H<sub>3</sub>NP<sub>4</sub> in Cm, #8 by r2SCAN+D4 → total magnetic moment per formula unit 0.00 μB
IrK<sub>2</sub>NiO<sub>6</sub> in C2/m, #12 by r2SCAN+U → total magnetic moment per formula unit 0.00 μB
Ta7Fe6B2C6 in P6/m by GGA-PBE (remark: another spin order may be lower) → total magnetic moment per formula unit 4.26 μB
Li3Mo4O8 in C2 by r2SCAN+U → total magnetic moment per formula unit 0.00 μB
Fe<sub>5</sub>Pt<sub>3</sub> in I4/mmm, #139 by BLYP → total magnetic moment per formula unit 14.73 μB
Ba<sub>3</sub>CaGe<sub>3</sub>Mg<sub>2</sub> in P2<sub>1</sub>/m, #11 by GGA-PBE → total magnetic moment per formula unit 0.00 μB
B<sub>3</sub>Mn<sub>5</sub> in I4/mcm, #140 by r²SCAN → total magnetic moment per formula unit 8.61 μB
KVF3 in Cmc21 by r2SCAN+U → total magnetic moment per formula unit 0.00 μB
Cl<sub>6</sub>CsNaNb in P-31c, #163 by r2SCAN+rVV10 → total magnetic moment per formula unit 1.00 μB
ErS<sub>2</sub>Tl in R-3m, #166 by r²SCAN (remark: 4f moments left out) → total magnetic moment per formula unit 0.00 μB
NOTi<sub>3</sub> in Imm2, #44 by r²SCAN → total magnetic moment per formula unit 0.00 μB
Cu<sub>2</sub>O<sub>6</sub>RhTi in P2<sub>1</sub>, #4 by r²SCAN → total magnetic moment per formula unit 0.19 μB
Ti3Co20B6 in Fm-3m by r²SCAN → total magnetic moment per formula unit 23.44 μB
Be13C5N2 in I-4m2 by r²SCAN → total magnetic moment per formula unit 0.00 μB
Os<sub>3</sub>P in P6<sub>3</sub>/mmc, #194 by GGA-PBE → total magnetic moment per formula unit 0.00 μB
MnNi<sub>4</sub>Pt in C2/m, #12 by r²SCAN (remark: another spin order may be lower) → total magnetic moment per formula unit 6.64 μB